1. murdochite-type Ni6MnO8: DFT (r2SCAN) conventional cell volume 569.4 Å³, number of atoms in the cell 60
2. HfCuSi2 (space group P4/nmm, No. 129): hybrid DFT (HSE06) conventional cell volume (8 atoms) 121.3 Å³, volume per atom 15.16 Å³
3. BeHgSnSe4 (space group I-4, No. 82): PBEsol+D3(BJ) cell volume (14 atoms) 338.8 Å³, volume per atom 24.20 Å³
4. InAlNSb (space group R3m): SevenNet-0 (machine-learned potential) unit cell volume (hexagonal axes, Z = 3) 264.5 Å³